Simulation summary

With DFT (r2SCAN), we obtain for VTiNaS4 (Cm) (remark: without LO-TO splitting) a highest phonon wavenumber at q = 0 (without LO–TO splitting) of 400 cm^-1.

With r2SCAN+rVV10 with HSE06 band edges, we obtain for Co on In's site in Ag2In2TeSe3 (C2) a zero-phonon line energy E_ZPL for capture of an electron by the defect with charge 0 of 0.51 eV, a relaxation energy for electron capture in charge state 0 of 0.11 eV, a photoluminescence peak energy for radiative recombination of a conduction-band electron with the defect in charge state 0 of 0.41 eV and a free-to-bound emission linewidth at 300 K (electron capture in charge state 0) of 0.18 eV.

With DFT (r2SCAN), we obtain for Ga3Cu2Ca2 (C2/m) an absorption cross section per unit volume of a small sphere in water from 400 to 700 nm of 18 μm²/μm³ and an absorption cross section per unit volume of a small sphere in water from 700 to 1350 nm of 5.5 μm²/μm³.

Calculations on CoLuO2 (R-3m) with r2SCAN+U yield an energy above the convex hull of 227 meV per atom and a crystal density of 7.51 g/cc.

Calculations on Ba4B11O20F (Cmc21) with LAK yield a ΔE_f of -2.9 eV per atom.

With DFT (r2SCAN), we obtain for RBBF (RbBe2(BO3)F2) (R-3c) a band gap pressure coefficient of 180 meV/GPa, a theoretical ∂E_g/∂(ln V) of -6.11 eV, a theoretical direct-gap volume deformation potential a_V of -6.11 eV and a modulus of hydrostatic compression of 33.9 GPa.

With MACE-MPA-0 (machine-learned potential), we obtain for CoRh3Sb4P4 (P1) a lowest optical phonon frequency at Γ (imaginary shown as negative) of 77.10 cm^-1.

Calculations on SnRhTb (P-62m) with DFT (r2SCAN) yield a R at λ = 450 nm of 48 %, a R at λ = 550 nm of 48 %, a R at λ = 633 nm of 47 % and a R at λ = 650 nm of 46 %.

Calculations on Cr2MnSe3S (Cm) with DFT (r2SCAN) yield an energy above the convex hull of 30 meV per atom, a cohesive energy of 3.89 eV per atom and a crystal density of 5.12 g/cc.

With r2SCAN+rVV10, we obtain for Ag2ZrCs2Po4 (C222) a hole effective mass along the b axis of 0.39 m_0, a m_h* along c of 0.86 m_0 and an a-axis hole mass m_h,a of 1.1 m_0.

Calculations on GaYS3 (Ama2) with r2SCAN+rVV10 yield an yttrium 4d occupation number per atom of 1.7, a gallium 4s occupation number per atom of 0.9, an occupied Ga 4s band center relative to the valence band maximum of -7.23 eV, a gallium 4p occupation number per atom of 1.6, a sulfur 3p occupation number per atom of 4.7 and an occupied S 3p band center relative to the valence band maximum of -1.87 eV.

Calculations on Mg2V2O7 (P-1) with r2SCAN, Reuss's bound at 300 K yield a r2SCAN Reuss-averaged bulk modulus at 300 K of 74.3 GPa.

With hybrid DFT (HSE06), we obtain for Zn5Pb (R32) (on the lattice of Ni5Pb) a theoretical energy band gap of 0.0 eV.

With DFT (r2SCAN), we obtain for GaRh5Mg2P2 (P4/mbm) an interband contribution to ε_2 at 0.5 eV of 55, an interband contribution to ε_2 at 0.75 eV of 44, an interband contribution to ε_2 at 1 eV of 34, an interband contribution to ε_2 at 1.25 eV of 23, an interband contribution to ε_2 at 1.5 eV of 20 and an interband contribution to ε_2 at 2 eV of 14.

Calculations on Co6Nb2B (Fm-3m) with DFT (r2SCAN) yield an average QTAIM charge of Nb of 1.30 e, an average QTAIM charge of Co of -0.37 e and an average QTAIM charge of B of -0.36 e.

Calculations on C12H14N4S2 (P-1) with r2SCAN+rVV10 yield a m_e* of 3.60 m_0.

Calculations on the (110) facet of Ag2BaSb2 (P4/nmm) (7.2 Å thick film) with optB88-vdW (remark: doubtful: it includes the strain energy of another functional's geometry) yield a surface energy γ of 0.6 J m⁻².

Calculations on molybdenum sulfide selenide (MoSeS) (P-3m1) with r2SCAN+rVV10 yield a modulus of rigidity (G) of 37 GPa and an elastic modulus (E) of 91 GPa.

Calculations on Ga2ZnPd2Sc (P-3m1) with DFT (r2SCAN) yield a gallium 4s occupation number per atom of 1.3, an occupied Ga 4s band center relative to the Fermi level of -6.81 eV, a gallium 4p occupation number per atom of 2.5 and an occupied Ga 4p band center relative to the Fermi level of -3.26 eV.

Calculations on RhK2F8 (C2/m) with r2SCAN shifted to the HSE06 gap yield a theoretical absorption onset relative to the band gap of 0.26 eV, a direct-transition absorption coefficient α(589 nm) of 0.00 per μm and a theoretical maximum power conversion efficiency of a 0.5 μm thick solar cell from direct absorption of 5.6 %.

With r2SCAN+rVV10, we obtain for Au2Sc7Te2 (Imm2) a modulus of rigidity (G) of 41 GPa and an elastic modulus (E) of 105 GPa.

With r2SCAN+rVV10 with HSE06 band edges, we obtain for a rhombohedral Ba2BiSbO6 (0001)/cubic Na2S (111) junction a valence-band edge of Ba2BiSbO6 above that of Na2S of 0.53 eV.

Calculations on AuAs2F12 (P-1) with r2SCAN+rVV10 shifted to the HSE06 gap yield a n_∞ of 1.54, a high-frequency dielectric constant of 2.36, a refractive index at 589 nm of 1.55, a Δn(λ → ∞) of 0.067, a birefringence at 589 nm of 0.077 and an Abbe no. of 40.

With DFT (r2SCAN), we obtain for P migration by the interstitial mechanism in YF3 (Pnma) (orthorhombic, charge +5) (remark: 1 of the search's elastic bands or relaxations gave no result, which could hide a lower path) a barrier to migration in the [0 1 0] direction of 2.75 eV and an upper limit of the migration energy for three-dimensional diffusion of 3.31 eV.

With hybrid DFT (HSE06), we obtain for PaAlCoO6 (P312) a theoretical energy band gap of 2.8 eV.

With DFT (r2SCAN), we obtain for gallium vacancy migration in β-gallium oxide (3- charge state) (remark: not checked against measurements) a migration barrier for the second-shortest hop (3.11 Å) of 2.39 eV.

With DFT (r2SCAN), we obtain for Sr2Pd4AsP3 (P-4m2) an electric field gradient V_zz at Sr of 0.56 ×10²¹ V/m², a (V_xx − V_yy)/V_zz at the Sr site of 0.14, a magnitude of e²qQ/h at the Sr site of 4.11 MHz, a highest pure quadrupole resonance frequency of strontium of 0.685 MHz, an electric field gradient V_zz at As of -14.4 ×10²¹ V/m² and a (V_xx − V_yy)/V_zz at the As site of 0.00.

With DFT (r2SCAN), we obtain for GaZrSc (I4mm) a NN Sc–Ga separation of 2.93 Å and a NN Zr–Ga separation of 2.94 Å.

With DFT (r2SCAN), we obtain for Zn4Mg3Ca2 (Cmce) an optical dielectric constant (real part, 633 nm) of -17 and an imaginary part of the dielectric constant at a wavelength of 633 nm of 14.

Calculations on PdPtCu2 (R3m) with DFT (r2SCAN) yield an electric field gradient V_zz at Pd of 0.84 ×10²¹ V/m², a (V_xx − V_yy)/V_zz at the Pd site of 0.00, a magnitude of e²qQ/h at the Pd site of 13.4 MHz and a highest pure quadrupole resonance frequency of palladium of 4.01 MHz.

With r2SCAN + SOC, we obtain for NaRb2AsBr6 (P21/c) a valence-band spin splitting Δ_v of 0.00 meV, a valence-band linear Rashba/Dresselhaus spin-splitting coefficient of 0.00 eV Å, a conduction band spin-splitting energy of 0.00 meV and a conduction-band spin-splitting coefficient α of 0.00 eV Å.

Calculations on YCu3V4O12 (C2/m) with r2SCAN+U yield an yttrium 4d occupation number per atom of 1.1, an occupied Y 4d band center relative to the Fermi level of -4.77 eV, a copper 3d occupation number per atom of 9.3, an occupied Cu 3d band center relative to the Fermi level of -2.51 eV, a vanadium 3d occupation number per atom of 3.0 and an occupied V 3d band center relative to the Fermi level of -3.83 eV.